According to DFT (PBEsol), molybdenum iron boride (Mo2FeB2) [P4/mbm] (under biaxial strain of +1.6% in the (110) plane) has a DOS within ~0.2 eV of EF of 0.548 states/eV per atom, a spin polarisation in the vicinity of the Fermi level of -35.23 %, a max. atomic spin moment ms of 1.638 μB, a strain energy per atom of 9.602 meV atom⁻¹ and a half-trace of the in-plane stress tensor (compression negative) of 9.210 GPa.
According to r2SCAN meta-GGA, the (11-20) surface plane of YCu3P2 [P-3m1] (5.9 Å slab) has a DOS within ~0.2 eV of EF of 0.219 states/eV per atom.
At the r2SCAN meta-GGA level, TiV5C3 [R3] shows a DOS within ~0.2 eV of EF of 0.678 states/eV per atom.
At the rSCAN level, Ir2Rh3Al5 [P4/mmm] shows a DOS within ~0.2 eV of EF of 0.243 states/eV per atom.
According to r2SCAN meta-GGA, Ba2CuO2F2 [I4/mmm] (P = 8 GPa) has a DOS within ~0.2 eV of EF of 0.101 states/eV per atom.
According to SG4, FeSi2 [P4/mmm] (-2.4% biaxial strain in the (001) plane) has a DOS within ~0.2 eV of EF of 0.363 states/eV per atom, an average Fermi velocity of 2.846 10⁵ m/s, a strain energy per atom of 19.22 meV atom⁻¹ and a half-trace of the in-plane stress tensor (compression negative) of -10.95 GPa.
At the DFT (PBEsol) level, A15 vanadium-gallium (under biaxial strain of +1.5% in the (001) plane) shows a DOS within ~0.2 eV of EF of 1.670 states/eV per atom, a strain energy per atom of 1.676 meV atom⁻¹ and a half-trace of the in-plane stress tensor (compression negative) of 2.206 GPa.
According to DFT (PBEsol), MgCrFe2B4 [Pmmm] has a DOS within ~0.2 eV of EF of 0.404 states/eV per atom, a spin polarisation in the vicinity of the Fermi level of 6.70 %, a max. atomic spin moment ms of 1.076 μB, a polycrystalline shear modulus in the Voigt-Reuss-Hill approximation of 133.7 GPa, an isotropic Young's modulus in the Voigt–Reuss–Hill (VRH) scheme of 325.9 GPa and an isotropic Poisson ratio (VRH) of 0.219.
According to DFT (PBEsol), the (111) surface of YbSn3 [Pm-3m] (8.0 Å film) has a DOS within ~0.2 eV of EF of 0.548 states/eV per atom.
At the DFT (PBEsol) level, a (101) film of Ti3RuZn2 (about 9 Å thick ({310} on the underlying cubic axes)) shows a DOS within ~0.2 eV of EF of 0.887 states/eV per atom.
According to r2SCAN+SOC, SrGa5 [P6/mmm] has a DOS within ~0.2 eV of EF of 0.402 states/eV per atom.
According to AM05, Rh5Ni [P4/mmm] (+2% uniaxial strain along [001], other dimensions held) has a DOS within ~0.2 eV of EF of 1.514 states/eV per atom, a strain energy per atom of 6.173 meV atom⁻¹ and a longitudinal stress in uniaxial tension (+) or compression (−) of 7.617 GPa.
At the r2SCAN+D3(BJ)-ATM level, ZrAuCl6 [P-1] (under biaxial strain of -3% in the (010) plane) shows a DOS within ~0.2 eV of EF of 0.571 states/eV per atom, a strain energy per atom of 10.81 meV atom⁻¹ and a half-trace of the in-plane stress tensor (compression negative) of -2.350 GPa.
At the r2SCAN+SOC level, Ca2Sn3Al [Cm] (in the Ca2Ga3Al lattice) shows a DOS within ~0.2 eV of EF of 0.423 states/eV per atom.
At the WC level, Ta2Mo3 [R-3m] (in the V2Mo3 lattice) shows a DOS within ~0.2 eV of EF of 0.489 states/eV per atom.
At the r2SCAN meta-GGA level, CoCuBi3 [P63mc] (in the CoCuSn3 lattice) shows a DOS within ~0.2 eV of EF of 0.558 states/eV per atom.
At the BLYP level, BaAgGa3 [I4mm] (under biaxial strain of +0.8% in the (001) plane) shows a DOS within ~0.2 eV of EF of 0.492 states/eV per atom, a strain energy per atom of 0.374 meV atom⁻¹ and a half-trace of the in-plane stress tensor (compression negative) of 0.364 GPa.
At the WC level, ZrAgCd2 [P4/mmm] (in the ZrAgIn2 lattice) shows a DOS within ~0.2 eV of EF of 1.049 states/eV per atom and an average Fermi velocity of 3.359 10⁵ m/s.
At the r2SCAN meta-GGA level, ruthenium monoboride (RuB) [P-6m2] (P = 1.5 GPa) shows a DOS within ~0.2 eV of EF of 0.259 states/eV per atom and an average Fermi velocity of 7.044 10⁵ m/s.
According to DFT (PBEsol), Ru3AgCu4 [Cm] has a DOS within ~0.2 eV of EF of 0.783 states/eV per atom.
At the r2SCAN meta-GGA level, PdCuIn4 [I422] (remark: doubtful) shows a DOS within ~0.2 eV of EF of 0.371 states/eV per atom.
According to r2SCAN+SOC, Ir3Pb2Al [P4/mmm] (in the Ir3Ga2Al lattice) has a DOS within ~0.2 eV of EF of 0.729 states/eV per atom.
According to WC, HfNb2P [Cmcm] has a DOS within ~0.2 eV of EF of 0.456 states/eV per atom.
According to r2SCAN meta-GGA, BaCu2Si [Pmmn] has a DOS within ~0.2 eV of EF of 0.316 states/eV per atom.
According to DFT (PBEsol), Ti2Au3 [Cmcm] has a DOS within ~0.2 eV of EF of 0.651 states/eV per atom, a spin polarisation in the vicinity of the Fermi level of 28.20 % and a max. atomic spin moment ms of 0.565 μB.
According to HSEsol, the (11-20) surface plane of ScPdGa [P-6m2] (8.7 Å slab) has a DOS within ~0.2 eV of EF of 0.482 states/eV per atom.
According to GAM, the (100) surface plane of ZrIrP [Pnma] (16.2 Å slab) has a DOS within ~0.2 eV of EF of 0.348 states/eV per atom.
At the r2SCAN+rVV10 level, MgNb2Ni3 [P4/mmm] (+1.6% biaxial strain in the (001) plane, other dimensions held) shows a DOS within ~0.2 eV of EF of 0.746 states/eV per atom.
According to DFT-LDA, Ag [Fm-3m] has a DOS within ~0.2 eV of EF of 0.249 states/eV per atom, an average Fermi velocity of 14.74 10⁵ m/s, a polycrystalline shear modulus in the Voigt-Reuss-Hill approximation of 37.64 GPa, an isotropic Young's modulus in the Voigt–Reuss–Hill (VRH) scheme of 103.4 GPa, a stiffness matrix element C11 of 159.9 GPa and a stiffness matrix element C12 of 124.3 GPa. In the lab, it shows a shear modulus of 27 GPa (approximate), a Young's modulus of 83 GPa (polycrystal, annealed, commercial purity), a C11 of 123 GPa and a C12 of 89.7 GPa (single crystal, 293 K, isothermal).
At the N12 level, Ru3Cu2Si5 [R-3m] shows a DOS within ~0.2 eV of EF of 0.557 states/eV per atom.
At the r2SCAN meta-GGA level, Ir7Ni [Fm-3m] (-1.5% uniaxial strain parallel to [110]) shows a DOS within ~0.2 eV of EF of 0.800 states/eV per atom, a spin polarisation in the vicinity of the Fermi level of -8.89 % and a max. atomic spin moment ms of 1.087 μB.
According to r2SCAN+rVV10, WIr [Cmmm] (+4.5% shear strain between [001] and [100]) has a DOS within ~0.2 eV of EF of 0.703 states/eV per atom and an average Fermi velocity of 4.103 10⁵ m/s.